DFT-r2SCAN run on cubic MgTiNiIr (F-43m) finished: unscreened free-carrier plasma energy ħω_p = 4.43 eV, lowest plasmon excitation energy = 15.07 eV, solar absorptance at zero transmittance = 45 %, daylight transmission at 10 nm thickness = 27 %, average interband ε₂ between 800 and 2500 nm = 32